DFT results

Q: What does r2SCAN give for Ti5MoIr4 (P4/mmm)?
A: The formation energy is -0.78 eV/atom.

Q: What does r2SCAN with HSE06 band edges give for ZrO₂ with a crystalline NbZrN₂ metal gate, with 2 O/nm² at the interface (remark: a learned potential made the glass; doubtful)?
A: The hole barrier is 3.783 eV.

Task: estimate the r2SCAN+U result for LaCr₄Am₃O₁₂ (#6).
Answer: electron effective mass 6.40 m_e

Task: estimate the r2SCAN+rVV10 result for Ge₃As₆S (#10).
Answer: magnetic moment 0.00 μB/atom

Task: estimate the r2SCAN with spin–orbit coupling result for C28H22Cl4O4 (P-1).
Answer: valence spin splitting 0.00 meV, valence spin splitting coefficient α 0.00 eV Å, conduction spin splitting 0.00 meV and conduction spin splitting coefficient α 0.00 eV Å

Q: What does r2SCAN give for rubidium lithium molybdate (#9)?
A: The electronic permittivity is 2.53, the ionic permittivity is 2.80, the refractive index is 1.59, the birefringence is 0.006, the reflectance below the gap is 0.052 and the electronic polarisability is 10.4 Å³ per formula unit.

Task: estimate the SevenNet-0 (machine-learned potential) result for Cs2BaCd2S4 (C2/m).
Answer: shear modulus (Hill average) 10.53 GPa, Young's modulus (Hill average) 27.48 GPa, Poisson's ratio (Hill average) 0.304, longitudinal speed of sound in a polycrystal 2.983 km/s, transverse speed of sound in a polycrystal 1.581 km/s and elastic Debye temperature 163.8 K

Q: What does r2SCAN give for TiZn₂In (110) (#123)?
A: The surface energy is 1.41 J/m2.